Simulation summary

Task: estimate the PBE+D3(BJ) result for BiSbSTe2 (R3m).
Answer: unit cell volume (hexagonal axes, 15 atoms) 443.8 Å³ and volume per atom 29.59 Å³